We ran r2SCAN+U on Ta$_2$TiSr$_3$O$_9$ (C2/m, No. 12) and found that its max. atomic-sphere spin moment m$_s$ is 0.69 μ_B.

When a SrHfO$_3$/Pb$_{0.5}$Ba$_{0.5}$SnO$_3$ heterostructure (substrate: LaInO$_3$(001)) is calculated with a dielectric-dependent hybrid + spin-orbit coupling (remark: this method failed a lab check: barrier for electrons), the conduction-band offset (Pb0.5Ba0.5SnO3 minus SrHfO3) is -3.107 eV.

When La on Hg's site in Cu6Hg3As4S12 (R3) is calculated with DD-RSH-CAM, the (-/+) transition level above the valence band is 1.36 eV and the (-/+) transition level below the conduction band is 0.15 eV.

We ran DFT (r2SCAN) on Al2Se3 (Cc) and found that its rms atomic displacement of aluminum per Cartesian direction at 0 K is 0.053 Å and its rms atomic displacement of selenium per Cartesian direction at 0 K is 0.045 Å.

We ran DFT (r2SCAN) on AlAu$_5$Cu (Cmcm, No. 63) and found that its maximum ρλ over the transport axes is 19.2 ×10⁻¹⁶ Ω m².

When HfNb$_2$C$_3$ (Immm, No. 71) is calculated with DFT (LDA), the near-Fermi-level density of states (DOS, window half-width ≈ 0.2 eV) is 0.313 states/eV per atom.

When GaAgCa$_2$F$_8$ (Cmmm, No. 65) is calculated with hybrid DFT (HSE06), the theoretical E$_{gap}$ is 4.48 eV.

When P-1 HfZrO4(101) [baddeleyite (-101)] on Pna21 BeSiN2(010) is calculated with r2SCAN+rVV10 with HSE06 band edges, the valence-band offset (HfZrO$_4$ minus BeSiN$_2$) is -1.37 eV and the conduction-band offset (HfZrO$_4$ minus BeSiN$_2$) is -2.51 eV.